Calculated properties

Task: estimate the SevenNet-0 (machine-learned potential) result for Ni4CuAl3 in Pmmm.
Answer: bulk modulus 166 GPa